{"formula": "ZrAuIn2", "sg": "P4/mmm", "xc": "OFR2", "formation energy [eV/atom]": -0.43}
{"formula": "ZnS", "sg": "I4/m", "xc": "N12", "remark": "doubtful: it includes the strain energy of another functional's geometry", "formation energy [eV/atom]": -0.65, "expt.": "ZnS (sphalerite, F-43m): formation enthalpy = -205.98 kJ/mol (298.15 K)"}
{"formula": "CrRh8", "sg": "I4/mmm", "xc": "r2SCAN", "formation energy [eV/atom]": -0.07}
{"formula": "In2AlN2As", "sg": "P3m1", "xc": "PET-OMat-S (machine-learned potential)", "formation energy [eV/atom]": -0.15}